B2 LaIn, temperature: 1400, phases: both by r2SCAN meta-GGA => change of enthalpy from crystal to melt at 1400 K, by ab initio dynamics 35.8 kJ/mol, change of volume from crystal to melt at 1400 K, by ab initio dynamics 5.5 %, density of the melt at 1400 K, by ab initio dynamics 6.09 g/cm³, mean diffusion coefficient of the melt's atoms at 1400 K, by ab initio dynamics 1.5 10⁻⁵ cm²/s, density of states at the Fermi level of the melt at 1400 K, by ab initio dynamics 0.93 per eV and atom, volume of the crystal at 1400 K, by ab initio dynamics 32.78 Å³ per atom